Computed values

InSb (110) covered by TaSi2 (10-10); r2SCAN+rVV10; shortest distance across: 2.77 Å; interface dipole: -0.46 eV